First-principles data

With DFT (r2SCAN), we obtain for Zr8Co4SnSb3 (Cm) a mean density of states in a window of roughly ±0.4 eV centred on E$_F$ of 0.730 states/eV per atom. With LAK, we obtain for WMo$_2$VO$_8$ (#10) a mean density of states in a window of roughly ±0.4 eV centred on E$_F$ of 0.492 states/eV per atom. With r2SCAN+rVV10, we obtain for CdPbS$_2$ (#123) a mean density of states in a window of roughly ±0.4 eV centred on E$_F$ of 0.113 states/eV per atom and a mixing energy relative to PbS and CdS in the Fm$\bar{3}$m structure of 80.73 meV per atom. Calculations on B substituting for C in HfTaCN (P3m1) (1 in 9) with DFT (r2SCAN) yield a mean density of states in a window of roughly ±0.4 eV centred on E$_F$ of 0.172 states/eV per atom. With vdW-DF2, we obtain for HfTi$_3$Zn$_4$ (#139) a mean density of states in a window of roughly ±0.4 eV centred on E$_F$ of 0.966 states/eV per atom. With optB88-vdW, we obtain for Ir a mean density of states in a window of roughly ±0.4 eV centred on E$_F$ of 1.022 states/eV per atom. Calculations on the neutral Sc vacancy (V$_{Sc}$) (9-fold site) in Sc$_5$Co$_2$As (#69) (simulation box of 32 atoms) with HSEsol yield a mean density of states in a window of roughly ±0.4 eV centred on E$_F$ of 0.605 states/eV per atom. With SCAN+rVV10, we obtain for Cd at the Au position (Cd$_{Au}$) in Pd$_2$AuIn (#123) (substituted fraction x = 1/8) a mean density of states in a window of roughly ±0.4 eV centred on E$_F$ of 0.222 states/eV per atom. With BEEF-vdW, we obtain for Be at the Ir position (Be$_{Ir}$) in rutile-type IrO$_2$ (substituted fraction x = 1/8) a mean density of states in a window of roughly ±0.4 eV centred on E$_F$ of 0.482 states/eV per atom. Calculations on Rh at the Ti position (Rh$_{Ti}$) in γ-TiAl (#123) (25% Rh-doped) with DFT-PBEsol yield a mean density of states in a window of roughly ±0.4 eV centred on E$_F$ of 0.802 states/eV per atom. Calculations on Cu at the Ni position (Cu$_{Ni}$) in Sc$_2$RuNi (#123) (substituted fraction x = 1/8) with hybrid DFT (HSE06) yield a mean density of states in a window of roughly ±0.4 eV centred on E$_F$ of 0.323 states/eV per atom. With DFT-PBEsol, we obtain for Pt at the Pd position (Pt$_{Pd}$) (6-fold site) in La$_6$Pd$_{13}$Zn$_4$ (#229) (substituted fraction x = 1/26) a mean density of states in a window of roughly ±0.4 eV centred on E$_F$ of 0.382 states/eV per atom. With r2SCAN+SOC, we obtain for a neutral Cu-on-Rh antisite defect (CuRh) (4-fold site) in CuRh<sub>5</sub>Sc<sub>2</sub>B<sub>2</sub> (P4/mbm) (40-atom simulation cell) a mean density of states in a window of roughly ±0.4 eV centred on E$_F$ of 0.449 states/eV per atom. With BEEF-vdW, we obtain for Fe$_2$Ni$_9$Pb (#123) a mean density of states in a window of roughly ±0.4 eV centred on E$_F$ of 0.852 states/eV per atom, an electron spin polarization in an energy window around E$_F$ of -49.42 % and a largest on-site spin moment of 2.957 Bohr magnetons. With DFT (r2SCAN), we obtain for G-phase MnAl$_{12}$ a mean density of states in a window of roughly ±0.4 eV centred on E$_F$ of 0.275 states/eV per atom. With hybrid DFT (HSE06), we obtain for CdHgSe$_2$ (#123) a mean density of states in a window of roughly ±0.4 eV centred on E$_F$ of 0.218 states/eV per atom. Calculations on Si at the Bi position (Si$_{Bi}$) in PtAgBi$_2$ (#164) (substituted fraction x = 1/18) with AM05 yield a mean density of states in a window of roughly ±0.4 eV centred on E$_F$ of 0.373 states/eV per atom. With DFT-PBEsol, we obtain for UAs$_2$ (#62) (biaxially strained by +3.6% in the (100) plane) a mean density of states in a window of roughly ±0.4 eV centred on E$_F$ of 1.947 states/eV per atom, an electron spin polarization in an energy window around E$_F$ of 79.93 %, a largest on-site spin moment of 1.762 Bohr magnetons, a strain energy of 17.89 meV per atom and an average in-plane stress (tensile positive) of 3.733 GPa. Experiment gives unstrained UAs2 (tetragonal, P4/nmm) an ordered moment of 1.6 μB (for U, neutron diffraction). With DFT-PBEsol, we obtain for Mn at the Ni position (Mn$_{Ni}$) (site 4 of 4) in Ru$_4$IrNi$_2$ (#156) (25% Mn-doped) a mean density of states in a window of roughly ±0.4 eV centred on E$_F$ of 1.026 states/eV per atom. With optB88-vdW, we obtain for a neutral Pd-on-Zr antisite (Pd$_{Zr}$) (5-fold site) in HfZr$_2$Pd$_4$As$_4$ (#1) (simulation box of 33 atoms) a mean density of states in a window of roughly ±0.4 eV centred on E$_F$ of 0.382 states/eV per atom. Calculations on the neutral Ti vacancy (V$_{Ti}$) (13-fold site) in Ti$_6$FeIn$_2$ (#189) (simulation box of 27 atoms) with HSE03 yield a mean density of states in a window of roughly ±0.4 eV centred on E$_F$ of 0.773 states/eV per atom. Calculations on VRu$_3$Te$_6$ (#148) with AM05 yield a mean density of states in a window of roughly ±0.4 eV centred on E$_F$ of 0.503 states/eV per atom. With DFT-PBEsol, we obtain for InSb (#63) (biaxially strained by +1% in the (100) plane) a mean density of states in a window of roughly ±0.4 eV centred on E$_F$ of 0.385 states/eV per atom, a strain energy of 2.008 meV per atom and an average in-plane stress (tensile positive) of 1.103 GPa. With r2SCAN+SOC, we obtain for Y at the La position (Y$_{La}$) (9-fold site) in La$_4$NiGa$_3$ (#25) (substituted fraction x = 1/16) a mean density of states in a window of roughly ±0.4 eV centred on E$_F$ of 0.891 states/eV per atom. With r2SCAN+rVV10, we obtain for Mo$_3$VS$_8$ (#187) a mean density of states in a window of roughly ±0.4 eV centred on E$_F$ of 0.100 states/eV per atom, an electron spin polarization in an energy window around E$_F$ of -48.91 % and a largest on-site spin moment of 0.993 Bohr magnetons. With MS-PBEl, we obtain for Al$_3$B$_4$N$_6$As (#160) (biaxially strained by -0.8% in the (0001) plane) a mean density of states in a window of roughly ±0.4 eV centred on E$_F$ of 0.057 states/eV per atom, a strain energy of 1.667 meV per atom and an average in-plane stress (tensile positive) of -3.573 GPa. Calculations on Pb substituting for Ga in Ti2ZnGa (P4/mmm) (1 in 8) with DFT (LDA) yield a mean density of states in a window of roughly ±0.4 eV centred on E$_F$ of 0.880 states/eV per atom. Calculations on Zn at the Pt position (Zn$_{Pt}$) (site 2 of 2) in D024 TiPt$_3$ (substituted fraction x = 1/24) with DFT-PBEsol yield a mean density of states in a window of roughly ±0.4 eV centred on E$_F$ of 0.598 states/eV per atom. With PBEsol+U, we obtain for W at the Ti position (W$_{Ti}$) in ScTiO (#129) (substituted fraction x = 1/8) a mean density of states in a window of roughly ±0.4 eV centred on E$_F$ of 0.739 states/eV per atom. Calculations on PbS2 (P63mc) with rev-vdW-DF2 yield a mean density of states in a window of roughly ±0.4 eV centred on E$_F$ of 0.426 states/eV per atom. With SOGGA, we obtain for delta-Pd2Al3 (P-3m1) a mean density of states in a window of roughly ±0.4 eV centred on E$_F$ of 0.239 states/eV per atom. With DFT-PBEsol, we obtain for Ta2MoIr8Ni (P3m1) a mean density of states in a window of roughly ±0.4 eV centred on E$_F$ of 0.808 states/eV per atom.